Simulation summary

LiZrTe2 (P63/mmc) by r2SCAN => unit cell volume 201.8 Å³, number of formula units Z 2, volume per atom 25.22 Å³